DFT results

Compound  Symmetry  Functional  Remark  Result
RbCuPuTeSe2  P2_1/m  r2SCAN+rVV10  -  energy above the convex hull 9 meV atom⁻¹; cohesive energy (E_coh) 3.99 eV atom⁻¹; density of states at the Fermi energy 0.44 per eV per atom; band value of the electronic specific heat coefficient 6.30 mJ/(mol K²); mass density 6.22 g/cm3; formation energy E_f calculated with spin–orbit coupling (SOC) -1.232 eV atom⁻¹
Hf2Ni2Ga  Cmmm  r2SCAN meta-GGA  -  energy above the convex hull 65 meV atom⁻¹; cohesive energy (E_coh) 5.51 eV atom⁻¹; density of states at the Fermi energy 0.60 per eV per atom; band value of the electronic specific heat coefficient 7.05 mJ/(mol K²); mass density 11.35 g/cm3; formation energy E_f calculated with spin–orbit coupling (SOC) -0.542 eV atom⁻¹
CdGaPS  R3m  r2SCAN meta-GGA  -  50 K vibrational entropy 16.0 J/(mol K); 100 K vibrational entropy 42.8 J/(mol K); 200 K vibrational entropy 89.2 J/(mol K); 298 K vibrational entropy 123.2 J/(mol K); 600 K vibrational entropy 189.2 J/(mol K); 1000 K vibrational entropy 239.2 J/(mol K)
HfTaNb2N4  P4mm  PBEsol+DMFT  doubtful: differences from other cells or methods may come from unequal k-meshes, smearings or other settings  electronic specific heat coefficient 7.744 mJ/(mol K²)
Ta3Sb4  C2/m  PET-MAD, harmonic, at constant volume, on a structure that the potential relaxed and DFT didn't  -  harmonic heat capacity at 298 K by a learned potential 168.0 J/(mol K)
Sc4GaAsSe2  P2/m  r2SCAN meta-GGA  -  energy above the convex hull 55 meV atom⁻¹; cohesive energy (E_coh) 4.84 eV atom⁻¹; density of states at the Fermi energy 0.24 per eV per atom; band value of the electronic specific heat coefficient 4.48 mJ/(mol K²); mass density 4.83 g/cm3
YCu5Al  Pnma  r2SCAN meta-GGA  -  energy above the convex hull 7 meV atom⁻¹; cohesive energy (E_coh) 4.16 eV atom⁻¹; density of states at the Fermi energy 0.46 per eV per atom; band value of the electronic specific heat coefficient 7.63 mJ/(mol K²); mass density 7.17 g/cm3
Co4Ni  Immm  PBEsol+DMFT  -  electronic specific heat coefficient 66.95 mJ/(mol K²)